NiCr2S4 (No. 227) by r2SCAN meta-GGA -> Bader volume averaged over Ni sites 12.8 Å3, Bader volume averaged over Cr sites 9.4 Å3, Bader volume averaged over S sites 21.5 Å3
K2BrCl (R-3m) by r2SCAN+rVV10 -> Bader volume averaged over K sites 21.6 Å3, Bader volume averaged over Br sites 46.7 Å3, Bader volume averaged over Cl sites 40.2 Å3
Mg2Rh2Ga (No. 127) by r2SCAN meta-GGA -> Bader volume averaged over Mg sites 6.1 Å3, Bader volume averaged over Rh sites 26.2 Å3, Bader volume averaged over Ga sites 17.2 Å3
MgRhIrSi (No. 216) by r2SCAN meta-GGA -> Bader volume averaged over Mg sites 4.5 Å3, Bader volume averaged over Rh sites 17.1 Å3, Bader volume averaged over Ir sites 20.7 Å3, Bader volume averaged over Si sites 10.8 Å3
Ni2H (No. 164) by r2SCAN meta-GGA -> Bader volume averaged over Ni sites 10.1 Å3, Bader volume averaged over H sites 2.9 Å3
La3Mg5 (No. 229) by r2SCAN meta-GGA -> Bader volume averaged over La sites 33.6 Å3, Bader volume averaged over Mg sites 27.9 Å3
K2HgCl4·H2O (Pbam) by r2SCAN meta-GGA -> Bader volume averaged over K sites 20.4 Å3, Bader volume averaged over Hg sites 22.0 Å3, Bader volume averaged over O sites 18.9 Å3, Bader volume averaged over H sites 2.3 Å3, Bader volume averaged over Cl sites 31.9 Å3
NaTaSeS (No. 186) by r2SCAN meta-GGA -> Bader volume averaged over Na sites 8.9 Å3, Bader volume averaged over Ta sites 14.4 Å3, Bader volume averaged over Se sites 27.3 Å3, Bader volume averaged over S sites 24.9 Å3
Cs3La(N3)6 (P-1) by r2SCAN meta-GGA -> Bader volume averaged over Cs sites 36.4 Å3, Bader volume averaged over La sites 18.7 Å3, Bader volume averaged over N sites 14.8 Å3
Ta6CoSn2 (No. 189) by r2SCAN meta-GGA -> Bader volume averaged over Ta sites 17.0 Å3, Bader volume averaged over Co sites 14.9 Å3, Bader volume averaged over Sn sites 22.3 Å3
Zr4CuGa (No. 124) by r2SCAN meta-GGA -> Bader volume averaged over Zr sites 19.4 Å3, Bader volume averaged over Cu sites 19.6 Å3, Bader volume averaged over Ga sites 21.6 Å3
Rb4La3AcSe8 (No. 166) by r2SCAN+rVV10 -> Bader volume averaged over Rb sites 29.3 Å3, Bader volume averaged over La sites 22.6 Å3, Bader volume averaged over Ac sites 25.9 Å3, Bader volume averaged over Se sites 42.0 Å3
Y8Si3PTe4 (No. 166) by r2SCAN+rVV10 -> Bader volume averaged over Y sites 16.4 Å3, Bader volume averaged over Si sites 35.0 Å3, Bader volume averaged over P sites 32.9 Å3, Bader volume averaged over Te sites 40.2 Å3
Nb6IrAu (No. 200) by r2SCAN meta-GGA -> Bader volume averaged over Nb sites 15.4 Å3, Bader volume averaged over Ir sites 23.7 Å3, Bader volume averaged over Au sites 22.7 Å3
RbBO2 (R-3c) by r2SCAN meta-GGA -> Bader volume averaged over Rb sites 25.5 Å3, Bader volume averaged over B sites 1.8 Å3, Bader volume averaged over O sites 18.6 Å3
Sr2Rh4GaSn3 (P-4m2) by r2SCAN meta-GGA -> Bader volume averaged over Sr sites 18.6 Å3, Bader volume averaged over Rh sites 23.5 Å3, Bader volume averaged over Ga sites 17.3 Å3, Bader volume averaged over Sn sites 22.0 Å3